| Compound | Symmetry | Theory | Remark | Result |
|---|---|---|---|---|
| CaY2Zr3N6 | C2/m | r2SCAN | - | E_hull 0.0 meV atom⁻¹; E_coh per atom 6.59 eV per atom; total DOS at the Fermi energy 0.20 per eV per atom; Sommerfeld parameter γ from the bare DOS at EF 5.5 mJ/(mol K²); ρ 6.06 g/cm^3 |
| IrPdB | Fdd2 | r2SCAN | - | CV,m at 50 K 17.7 J/(mol K); CV,m at 100 K 37.8 J/(mol K); CV,m at 200 K 55.5 J/(mol K); CV,m at 298 K 63.6 J/(mol K); CV,m at 600 K 71.4 J/(mol K); CV,m at 1000 K 73.5 J/(mol K) |
| Y2Ir3Sn5 | Cmc21 | r2SCAN | - | E_hull 0.0 meV atom⁻¹; E_coh per atom 5.27 eV per atom; total DOS at the Fermi energy 0.40 per eV per atom; Sommerfeld parameter γ from the bare DOS at EF 9.5 mJ/(mol K²); ρ 10.6 g/cm^3; formation energy E_f calculated with spin–orbit coupling (SOC) -0.669 eV per atom |
| Ag3ThBr8 | R-3m | r2SCAN+rVV10 | - | E_hull 47 meV atom⁻¹; E_coh per atom 3.32 eV per atom; total DOS at the Fermi energy 0.64 per eV per atom; Sommerfeld parameter γ from the bare DOS at EF 18.2 mJ/(mol K²); ρ 5.58 g/cm^3; formation energy E_f calculated with spin–orbit coupling (SOC) -1.006 eV per atom |
| melt-quenched amorphous Se-Sb-Ge (34 at.% Sb and 15 at.% Ge, balance Se) | - | r2SCAN+rVV10 | a learned potential made the glass | vibrational entropy at 300 K 5.24 k_B per atom; zero-point energy per atom 23.4 meV atom⁻¹ |
| V2MoRu | Fm-3m | PET-OMAD-S (machine-learned potential) | - | lowest optical-branch frequency at the BZ center (negative for an imaginary mode) 209.4 cm⁻¹; αV/3 (300 K) 6.361 ×10⁻⁶ K⁻¹; Grüneisen γ(300 K) 1.631; heat capacity at constant pressure (300 K) 91.88 J/(mol K); standard entropy at 298.15 K 104.36 J/(mol K) |
| KSn4Se8 | R-3m | r2SCAN+rVV10, quasi-harmonic to first order, at constant pressure, with the electrons' part, if any | - | heat capacity at constant pressure at 300 K (r2SCAN) 318 J/(mol K) |
| RuCuGa2 | Fm-3m | PBEsol+DMFT | - | Sommerfeld coefficient γ 4.984 mJ/(mol K²) |